Simulation summary

r2SCAN meta-GGA run on Rb₂PbP₄O₁₂ (space group I4̄) finished: E_form = -2.3 eV/atom
r2SCAN+rVV10 run on Rb₃Pu₂HfTe₆ (space group C2/m) finished: E_form = -1.3 eV/atom
r2SCAN+rVV10 run on Sn₄Sb₃ (space group R3̄m) finished: E_form = 0.0 eV/atom
r2SCAN+rVV10 run on Li₂NbI₆ (space group R3̄) finished: E_form = -0.9 eV/atom
BLYP run on TiHf₅Zr₃ (space group P6̄2m) (remark: doubtful: it includes the strain energy of another functional's geometry) finished: E_form = 0.1 eV/atom
r2SCAN+rVV10 run on MgZnSnSiAs₄ (space group I4̄) finished: E_form = -0.3 eV/atom
r2SCAN+rVV10 run on FeGeAsO (space group P4/nmm) finished: E_form = -0.3 eV/atom
r2SCAN meta-GGA run on Sr₃NiPt₅ (space group R3̄m) finished: E_form = -0.8 eV/atom
RPA@r2SCAN run on Ti₂RhN (space group R3̄m) finished: E_form = -1.2 eV/atom
r2SCAN+rVV10 run on Sc₂FeSi₂ (space group C2/m) finished: E_form = -0.7 eV/atom
r2SCAN meta-GGA run on Y₆AgGe₂S₁₄ (space group P1) finished: E_form = -1.7 eV/atom
revTPSS run on In5AlAs2Sb4 (space group P3m1) (remark: doubtful: it includes the strain energy of another functional's geometry) finished: E_form = -0.1 eV/atom
HSE06 hybrid DFT run on NbS₂Cl₂ (space group C2/m) (remark: it relaxed far from the starting structure) finished: E_form = -1.2 eV/atom
r2SCAN meta-GGA run on Y4InC2S (space group P-6m2) finished: E_form = -1.0 eV/atom
r2SCAN+U run on Ba₂CaPuO₆ (space group C2/m) finished: E_form = -3.1 eV/atom; vs lab value: Ba2CaPuO6 (phase not stated): formation enthalpy -3067.5 kJ/mol (single crystal, 298.15 K)
r2SCAN meta-GGA run on ZnUO₄ (space group Cmmm) finished: E_form = -2.7 eV/atom
r2SCAN+rVV10 run on Ba₂CuO₂I (space group P2₁/m) finished: E_form = -2.2 eV/atom
BEEF-vdW run on VNi₂Sn (space group P2₁/m) (remark: doubtful: it includes the strain energy of another functional's geometry) finished: E_form = -0.1 eV/atom
r2SCAN+rVV10 run on Pb₂PuCl₈ (space group C2/m) finished: E_form = -1.7 eV/atom
r2SCAN meta-GGA run on cubic AlSb finished: E_form = -0.3 eV/atom; vs lab value: formation enthalpy -50.2 kJ/mol (zincblende, 300 K)
GGA-PBEsol run on LiBaInSb₂ (space group I4̄m2) finished: E_form = -0.7 eV/atom
r2SCAN+rVV10 run on Cs₂PbCu₂Br₆ (space group C2/m) finished: E_form = -1.1 eV/atom
r2SCAN meta-GGA run on La2MgAu4Sn3 (space group P-4m2) finished: E_form = -0.7 eV/atom
PET-MAD-S 1.6 (machine-learned potential) run on LaSi₂ (space group P6₃mc) finished: E_form = -0.5 eV/atom; vs lab value: LaSi2 (I41/amd): formation enthalpy -183 kJ/mol (298 K)
SevenNet-0 (machine-learned potential) run on CaPdO₃ (space group P6₃22) finished: E_form = -1.5 eV/atom
r2SCAN meta-GGA run on TiFeCo₂Ir₂Ga₂ (space group P4̄m2) finished: E_form = -0.5 eV/atom
r2SCAN meta-GGA run on Y₂ScCrS₆ (space group P2₁/c) finished: E_form = -2.0 eV/atom
r2SCAN+rVV10 run on PbThTe3 (space group P21/m) finished: E_form = -1.0 eV/atom
r2SCAN meta-GGA run on PrAl₂Si₂ (space group P3̄m1) finished: E_form = -0.4 eV/atom
GGA-PBEsol run on Cu6Ge2S (space group P-62m) finished: E_form = 0.1 eV/atom
r2SCAN meta-GGA run on BaCoIrP₂ (space group I4̄m2) finished: E_form = -0.9 eV/atom
r2SCAN meta-GGA run on Sc₇NCl₁₂ (space group R3̄) finished: E_form = -2.2 eV/atom